Calculated properties

According to r2SCAN+rVV10, Rb2YPaTe4 (P2/m) has a unit cell volume of 297.2 Å³ and a number of atoms in the cell of 8.

According to PBE, ThAu2Ga2 (I4/mmm) has a unit cell volume (10 atoms) of 209.3 Å³.